formula	space group	functional	Fröhlich α (electrons)	stabilisation energy of the electron polaron [meV]	electron polaron effective mass [mₑ]	average LO phonon energy [meV]
Mg$_5$TeSe$_4$	I$\bar{4}$m2	r2SCAN+rVV10 and r2SCAN	0.684	28	0.25	41